Computed values

At the r2SCAN meta-GGA level, amorphous Zr67B22Nb11 (remark: a learned potential made the glass) shows a resistivity ρ at 300 K (Kubo-Greenwood) of 169 μΩ·cm.
According to r2SCAN meta-GGA, amorphous Zr59B25Ti16 (remark: a learned potential made the glass) has a resistivity ρ at 300 K (Kubo-Greenwood) of 186 μΩ·cm.
At the r2SCAN meta-GGA level, amorphous Ti75Al25 alloy (remark: a learned potential made the glass; some cells are partly ordered) shows a resistivity ρ at 300 K (Kubo-Greenwood) of 209 μΩ·cm.
At the r2SCAN meta-GGA level, amorphous Ni40Pd40P20 alloy (remark: a learned potential made the glass) shows a resistivity ρ at 300 K (Kubo-Greenwood) of 125 μΩ·cm.